Computed values

compound & space group & method & ΔH$_{f}$ [eV per atom] & experimental value \\
\hline
Pt$_{10}$PbGe & Pmmm & r2SCAN+rVV10 & -0.1 & - \\
Sc4RhIr2Ga & R-3m & r²SCAN & -1.0 & - \\
Mg$_{2}$Cd$_{2}$Te$_{3}$Se & C2 & r2SCAN+rVV10 & -0.8 & - \\
AlB2-type CrB2 & P6/mmm & rev-vdW-DF2 & -0.3 & formation enthalpy -125.5 kJ/mol (hexagonal, 298 K) \\